{"formula": "VNi6Zn5", "sg": "Cmmm", "xc": "r2SCAN meta-GGA", "plasma frequency [eV]": 3.50, "rms Fermi velocity [×10⁵ m/s]": 3.19, "resistivity times mean free path [×10⁻¹⁶ Ω m²]": 13.8, "lowest plasma frequency [eV]": 2.39, "highest plasma frequency [eV]": 4.32, "resistivity times mean free path along best axis [×10⁻¹⁶ Ω m²]": 9.25}
{"formula": "Ni13Gd3B2", "sg": "P6/mmm", "xc": "r2SCAN meta-GGA", "plasma frequency [eV]": 2.91, "rms Fermi velocity [×10⁵ m/s]": 2.76, "resistivity times mean free path [×10⁻¹⁶ Ω m²]": 17.9, "lowest plasma frequency [eV]": 2.71, "highest plasma frequency [eV]": 3.25, "resistivity times mean free path along best axis [×10⁻¹⁶ Ω m²]": 14.5}
{"formula": "Ba3Mg2Ag4Zn2", "sg": "P-3m1", "xc": "r2SCAN meta-GGA", "plasma frequency [eV]": 3.77, "rms Fermi velocity [×10⁵ m/s]": 5.09, "resistivity times mean free path [×10⁻¹⁶ Ω m²]": 20.9, "lowest plasma frequency [eV]": 3.08, "highest plasma frequency [eV]": 4.07, "resistivity times mean free path along best axis [×10⁻¹⁶ Ω m²]": 17.8}
{"formula": "GaZrFe2", "sg": "Pmma", "xc": "r2SCAN meta-GGA", "plasma frequency [eV]": 2.57, "rms Fermi velocity [×10⁵ m/s]": 2.69, "resistivity times mean free path [×10⁻¹⁶ Ω m²]": 22.2, "lowest plasma frequency [eV]": 1.46, "highest plasma frequency [eV]": 3.35, "resistivity times mean free path along best axis [×10⁻¹⁶ Ω m²]": 13.7}
{"formula": "Ru3Pr2Ge5", "sg": "Ibam", "xc": "r2SCAN meta-GGA", "plasma frequency [eV]": 1.41, "rms Fermi velocity [×10⁵ m/s]": 3.26, "resistivity times mean free path [×10⁻¹⁶ Ω m²]": 87.7, "lowest plasma frequency [eV]": 0.94, "highest plasma frequency [eV]": 1.83, "resistivity times mean free path along best axis [×10⁻¹⁶ Ω m²]": 59.1}
{"formula": "SnRu4Ti3", "sg": "Pmmm", "xc": "r2SCAN meta-GGA", "plasma frequency [eV]": 2.14, "rms Fermi velocity [×10⁵ m/s]": 4.57, "resistivity times mean free path [×10⁻¹⁶ Ω m²]": 51.8, "lowest plasma frequency [eV]": 1.58, "highest plasma frequency [eV]": 2.81, "resistivity times mean free path along best axis [×10⁻¹⁶ Ω m²]": 32.8}
{"formula": "Al3Au2CuZr3", "sg": "P-62m", "xc": "r2SCAN meta-GGA", "plasma frequency [eV]": 1.83, "rms Fermi velocity [×10⁵ m/s]": 2.50, "resistivity times mean free path [×10⁻¹⁶ Ω m²]": 40.1, "lowest plasma frequency [eV]": 1.72, "highest plasma frequency [eV]": 2.04, "resistivity times mean free path along best axis [×10⁻¹⁶ Ω m²]": 34.2}
{"formula": "ScCmO4", "sg": "P4/mmm", "xc": "r2SCAN meta-GGA", "plasma frequency [eV]": 2.75, "rms Fermi velocity [×10⁵ m/s]": 3.31, "resistivity times mean free path [×10⁻¹⁶ Ω m²]": 22.9, "lowest plasma frequency [eV]": 2.62, "highest plasma frequency [eV]": 3.01, "resistivity times mean free path along best axis [×10⁻¹⁶ Ω m²]": 19.2}
{"formula": "In2Pd4Ba3", "sg": "C2/m", "xc": "r2SCAN meta-GGA", "plasma frequency [eV]": 3.21, "rms Fermi velocity [×10⁵ m/s]": 4.89, "resistivity times mean free path [×10⁻¹⁶ Ω m²]": 24.9, "lowest plasma frequency [eV]": 1.98, "highest plasma frequency [eV]": 4.18, "resistivity times mean free path along best axis [×10⁻¹⁶ Ω m²]": 16.2}
{"formula": "Zn2Au2Zr", "sg": "Cmcm", "xc": "r2SCAN meta-GGA", "plasma frequency [eV]": 4.38, "rms Fermi velocity [×10⁵ m/s]": 6.47, "resistivity times mean free path [×10⁻¹⁶ Ω m²]": 17.8, "lowest plasma frequency [eV]": 3.19, "highest plasma frequency [eV]": 5.21, "resistivity times mean free path along best axis [×10⁻¹⁶ Ω m²]": 13.4}
{"formula": "Zr3HfAs2P2", "sg": "P3m1", "xc": "r2SCAN meta-GGA", "plasma frequency [eV]": 3.00, "rms Fermi velocity [×10⁵ m/s]": 5.07, "resistivity times mean free path [×10⁻¹⁶ Ω m²]": 30.1, "lowest plasma frequency [eV]": 2.32, "highest plasma frequency [eV]": 3.29, "resistivity times mean free path along best axis [×10⁻¹⁶ Ω m²]": 25.9}
{"formula": "V6W5Ru", "sg": "Immm", "xc": "r2SCAN meta-GGA", "plasma frequency [eV]": 6.32, "rms Fermi velocity [×10⁵ m/s]": 6.66, "resistivity times mean free path [×10⁻¹⁶ Ω m²]": 8.61, "lowest plasma frequency [eV]": 6.07, "highest plasma frequency [eV]": 6.63, "resistivity times mean free path along best axis [×10⁻¹⁶ Ω m²]": 7.93}